First-principles data

La₃Co₂C₂N₃ in I4/mmm, No. 139 | DFT-r2SCAN | resistivity–mean free path product along the worst axis: 55.3 ×10⁻¹⁶ Ω m²
AlRh₂Ca in P4/mmm, No. 123 | DFT-r2SCAN | resistivity–mean free path product along the worst axis: 13.7 ×10⁻¹⁶ Ω m²
Rh₂Mg₉Ca₃ in Immm, No. 71 | DFT-r2SCAN | resistivity–mean free path product along the worst axis: 19.8 ×10⁻¹⁶ Ω m²
Y3RhC4 in Immm | DFT-r2SCAN | resistivity–mean free path product along the worst axis: 63.4 ×10⁻¹⁶ Ω m²
Ni₃Mn in Cmmm, No. 65 | DFT-r2SCAN | resistivity–mean free path product along the worst axis: 8.30 ×10⁻¹⁶ Ω m² | degree of transport spin polarisation: 35 %
Ni₁₁Ge₂Se₄ in P4mm, No. 99 | r2SCAN+rVV10 | resistivity–mean free path product along the worst axis: 353 ×10⁻¹⁶ Ω m² | degree of transport spin polarisation: 1 %
Mo₄W₃V₄ in C2/m, No. 12 | DFT-r2SCAN | resistivity–mean free path product along the worst axis: 13.1 ×10⁻¹⁶ Ω m²
PtIrRhCo in P4mm, No. 99 | DFT-r2SCAN | resistivity–mean free path product along the worst axis: 22.6 ×10⁻¹⁶ Ω m²
Ca4Zn in P-421c | DFT-r2SCAN | resistivity–mean free path product along the worst axis: 24.3 ×10⁻¹⁶ Ω m²
Mn4GeC2As in P-6m2 | DFT-r2SCAN | resistivity–mean free path product along the worst axis: 32.0 ×10⁻¹⁶ Ω m²
Hf3RhCu2Al3 in P-62m | DFT-r2SCAN | resistivity–mean free path product along the worst axis: 22.4 ×10⁻¹⁶ Ω m²
MnSb₃ in Pnma, No. 62 | DFT-r2SCAN | resistivity–mean free path product along the worst axis: 46.2 ×10⁻¹⁶ Ω m² | degree of transport spin polarisation: 48 %
Ga₃Au₄Ca₂Ge in P4̄m2, No. 115 | DFT-r2SCAN | resistivity–mean free path product along the worst axis: 61.2 ×10⁻¹⁶ Ω m²
RhMgSc in Pnma, No. 62 | DFT-r2SCAN | resistivity–mean free path product along the worst axis: 17.6 ×10⁻¹⁶ Ω m²
Sn₂GaPt₉ in P4/mmm, No. 123 | DFT-r2SCAN | resistivity–mean free path product along the worst axis: 32.5 ×10⁻¹⁶ Ω m²
SnAg₃Ba₄ in Pmm2, No. 25 | DFT-r2SCAN | resistivity–mean free path product along the worst axis: 77.7 ×10⁻¹⁶ Ω m²
Au₂Ag in Cmcm, No. 63 | DFT-r2SCAN | resistivity–mean free path product along the worst axis: 11.1 ×10⁻¹⁶ Ω m²
Bi₂SnIn₃ in C2/c, No. 15 | r2SCAN+rVV10 | resistivity–mean free path product along the worst axis: 20.2 ×10⁻¹⁶ Ω m²
Os₂NiBa₄O₁₂ in R3̄m, No. 166 | r2SCAN+U | resistivity–mean free path product along the worst axis: 157 ×10⁻¹⁶ Ω m² | degree of transport spin polarisation: 100 %
Al₃Ca₄Ge in Pmm2, No. 25 | DFT-r2SCAN | resistivity–mean free path product along the worst axis: 41.8 ×10⁻¹⁶ Ω m²
Sr2NiZn4Ga3 in P-4m2 | DFT-r2SCAN | resistivity–mean free path product along the worst axis: 30.1 ×10⁻¹⁶ Ω m²
Sn₂RuSc₂ in C2/m, No. 12 | DFT-r2SCAN | resistivity–mean free path product along the worst axis: 53.0 ×10⁻¹⁶ Ω m²
RhCa₃ in Cmcm, No. 63 | r2SCAN+rVV10 | resistivity–mean free path product along the worst axis: 23.4 ×10⁻¹⁶ Ω m²
Mn2PdN in Pmmn | DFT-r2SCAN | resistivity–mean free path product along the worst axis: 29.9 ×10⁻¹⁶ Ω m²
Al₂Ag₅ in C2/m, No. 12 | DFT-r2SCAN | resistivity–mean free path product along the worst axis: 10.6 ×10⁻¹⁶ Ω m²
YFe5B2 in Immm | DFT-r2SCAN | resistivity–mean free path product along the worst axis: 16.1 ×10⁻¹⁶ Ω m² | degree of transport spin polarisation: 34 %
Ta₁₂BaS₁₆ in Cm, No. 8 | DFT-r2SCAN | resistivity–mean free path product along the worst axis: 795 ×10⁻¹⁶ Ω m²
InAg₂Te₃ in Cc, No. 9 | r2SCAN+rVV10 | resistivity–mean free path product along the worst axis: 44.0 ×10⁻¹⁶ Ω m²
La₅Si₂ in C2/c, No. 15 | DFT-r2SCAN | resistivity–mean free path product along the worst axis: 40.5 ×10⁻¹⁶ Ω m² | degree of transport spin polarisation: 12 %
La4Co2Ni5 in P2/m | DFT-r2SCAN | resistivity–mean free path product along the worst axis: 44.5 ×10⁻¹⁶ Ω m²
Al₂Nb₃TiC₂ in P3m1, No. 156 | DFT-r2SCAN | resistivity–mean free path product along the worst axis: 47.7 ×10⁻¹⁶ Ω m²
Ti2Nb3Cu2 in C2/m | DFT-r2SCAN | resistivity–mean free path product along the worst axis: 15.7 ×10⁻¹⁶ Ω m² | degree of transport spin polarisation: 1 %